Simulation summary

tetragonal SnGe3C6 (I-4m2) by r²SCAN+rVV10+SOC -> unit cell volume 227.9 Å³, number of formula units Z 2
Al4PAs2Sb (Aem2) by GFN1-xTB (tight binding) -> unit cell volume (32 atoms) 714.2 Å³
trigonal LiAg3F2 (P-3m1) by r2SCAN -> unit cell volume 77.64 Å³, number of formula units Z 1
Au2ScGaO4 (P2/m) by r²SCAN+rVV10 -> unit cell volume 102.1 Å³, number of formula units Z 1, volume per atom 12.76 Å³